## I-42d ZnSnSb2(110) on I-42d AgAlTe2(110)
r2SCAN+rVV10 with HSE06 band edges results
remark: not checked against measurements
VBO (film relative to the substrate): 0.91 eV
CBO (film relative to the substrate): -0.69 eV

## monoclinic C2H8Li2N8O8 (space group C2/c)
r2SCAN+rVV10 results
mean phonon frequency ⟨ω⟩ for Li atoms: 330 1/cm
mean phonon frequency ⟨ω⟩ for C atoms: 918 1/cm
mean phonon frequency ⟨ω⟩ for O atoms: 425 1/cm
mean phonon frequency ⟨ω⟩ for N atoms: 757 1/cm
mean phonon frequency ⟨ω⟩ for H atoms: 1697 1/cm